BaMg2Ag2In2 (R-3m) | r2SCAN | interband ε2 (0.5 eV) 76 | interband ε2 (0.75 eV) 43 | interband ε2 (1 eV) 28 | interband ε2 (1.25 eV) 20 | interband ε2 (1.5 eV) 14 | interband ε2 (2 eV) 10
tetragonal MgVCo2 (P4/mmm, tetragonal) | r2SCAN | resistivity times mean free path along worst axis 69.1 ×10⁻¹⁶ Ω m²
BiTeSe (C2/m) | HSE06+SOC | undoped Seebeck coefficient (300 K) 173 μV/K | undoped Seebeck coefficient (600 K) 119 μV/K | undoped Seebeck coefficient (900 K) 73 μV/K
tetragonal K2Y4Sn2S11 (P4/ncc, tetragonal) | r2SCAN+rVV10 | mean Bader charge (K) 0.86 e | mean Bader charge (Y) 2.03 e | mean Bader charge (Sn) 1.60 e | mean Bader charge (S) -1.18 e
hexagonal ThAuSi (P-6m2, hexagonal) | r2SCAN | electrons per atom (filled shells, Si 3p) 3.1 | band centre from the Fermi level (filled shells, Si 3p) -2.93 eV
amorphous silicon sodium lithium oxide (Na/(Si+Na+Li) = 0.35, Li/(Si+Na+Li) = 0.15) | r2SCAN+rVV10 (remark: a learned potential made the glass; this method failed its lab check; its conductivities tend to be low) | Allen-Feldman thermal conductivity (600 K) 0.906 W/(m K)
tetragonal Mg2Ir2AgZn5 (P4/mbm, tetragonal) | r2SCAN | permittivity at 633 nm (ε1) -7.5 | permittivity at 633 nm (ε2) 18
Fm-3m Na2S(111) on F-43m InP(111)A, fit 3 | r2SCAN+rVV10 | work of separation 0.712 J/m² | shortest distance across 2.76 Å | interface dipole -1.91 eV